First-principles data

compound & symmetry & system & functional & remark & result \\
\hline
CrTiMoO$_{6}$ & No. 113 & double counting: following, kelvin: 600 & PBEsol+DMFT at 600 K & - & magnetic-ion contribution to the states at the poorer edge of that gap 66 % \\
Ti3WMn2 & P4/mmm & - & DFT (r2SCAN) & - & position of the reflectivity dip 460 nm; reflectivity at the dip 45 % \\
Bi2SO5 & P-1 & - & r²SCAN+rVV10 & - & calculated band gap 2.46 eV \\
Ba$_{3}$Ge$_{4}$ & No. 65 & - & DFT (r2SCAN) & - & Ba 5p orbital occupancy per atom 6.0; centroid of the occupied Ba 5p PDOS (E$_{VBM}$ = 0) -13.98 eV; Ge 4s orbital occupancy per atom 1.6; centroid of the occupied Ge 4s PDOS (E$_{VBM}$ = 0) -7.99 eV; Ge 4p orbital occupancy per atom 3.3; centroid of the occupied Ge 4p PDOS (E$_{VBM}$ = 0) -2.31 eV \\
Ca$_{2}$AlNbO$_{6}$ & No. 225 & - & hybrid DFT (HSE06) & - & volume 11.2 Å^3/atom \\
Tl$_{2}$InCl$_{3}$ & No. 63 & - & r²SCAN+SOC & - & SOC-induced valence-band spin splitting 0.00 meV; valence-band spin-splitting constant 0.00 eV Å; conduction-band spin splitting Δ$_{c}$ 0.00 meV; k-linear conduction-band spin-splitting coefficient 0.00 eV Å \\
Sm$_{2}$SCl$_{4}$ & No. 15 & at 300 K & DFT (r2SCAN) & - & a-axis phonon thermal conductivity κ$_{ph}$ 0.89 W/m-K; κ$_{L}$ along b 1.0 W/m-K; lattice thermal conductivity along [001] 1.5 W/m-K \\
Cu3Sn4 & R-3m & - & phonons alone in r²SCAN, at 300 K & - & electron mean free path λ at 300 K (r2SCAN) 12.3 nm \\
α-Ta$_{2}$C & - & dilute-limit Rh incorporation & DFT (r2SCAN) & it replaces Ta & solution enthalpy at the solid solubility limit 1.99 eV; solute relaxation volume -3.3 Å³ per solute atom \\
CsAlTe$_{2}$ & No. 15 & - & hybrid DFT (HSE06) & - & calculated minimum direct band gap 3.09 eV \\
KLaP2S6 & P21/c & - & DFT (r2SCAN) & - & slope of E$_{g}$ versus pressure 21.7 meV/GPa; calculated band-gap deformation potential dE_g/d ln V -0.52 eV; calculated volume deformation potential of the minimum direct band gap -0.66 eV; bulk modulus 23.8 GPa \\
FrGaSe$_{2}$ & No. 15 & - & hybrid DFT (HSE06) & - & calculated minimum direct band gap 3.41 eV; calculated electronic band gap E$_{g}$ with SOC included 3.32 eV; calculated E$_{g}$^dir (with SOC) 3.32 eV \\